DFT results

When AuRuZn2 (P4/mmm) is calculated with r²SCAN, the enthalpy of formation is -0.17 eV per atom.